W₂B/GaN(0001̄) contact; r²SCAN with HSE06 band edges (remark: this method failed its lab check); Schottky barrier to the conduction band 0.25 eV; Schottky barrier to the valence band 2.91 eV